Computed values

MgCN2 (magnesium cyanamide) (space group R-3m) | DFT-r2SCAN | cell volume (hexagonal axes): 129.6 Å³ | number of atoms in the cell: 12 | volume per atom: 10.80 Å³
GaInPAs (space group P3m1) | RPBE | cell volume (4 atoms): 103.5 Å³ | volume per atom: 25.88 Å³
ordered PdBr0.5Cl1.5 (space group P1) | r²SCAN+rVV10 | cell volume (6 atoms): 143.9 Å³ | volume per atom: 23.99 Å³
Al2B2N3P (space group P-6m2) | r²SCAN+D3(BJ) | cell volume (8 atoms): 105.1 Å³